First-principles data

| formula | space group | theory | cell volume (12 atoms) [Å³] |
|---|---|---|---|
| Au1 In1 Pd1 | Imma, No. 74 | DFT-r2SCAN | 250.0 |